| Crystal | Symmetry | Method | Largest atomic moment [μB] | Magnetisation [T] | Lead of parallel spins over the best other order [meV per magnetic atom] |
|---|---|---|---|---|---|
| Mn₃CrSe₄ (manganese chromium selenide) | Pmn2₁ | DFT-r2SCAN | 4.25 | 0.06 | -79 |